DFT results

At the PBEsol level, Pb4Sb2O in No. 139 shows a lowest Γ-point phonon frequency excluding acoustic modes (imaginary reported as negative) of -114.6 cm-1.
According to r²SCAN+rVV10 with HSE06 band edges, the PbF2(111)–Ag(001) interface has an electron Schottky barrier of 2.03 eV.